First-principles data

MgPo (F-43m) was studied in r²SCAN+rVV10, where its dNN(Mg–Po) equals 2.87 Å. the ruthenium zirconium germanide Ru2ZrGe (Fm-3m, cubic) was studied in DFT-r2SCAN, where its C11 equals 386 GPa, its C12 equals 141 GPa and its C44 equals 97.0 GPa.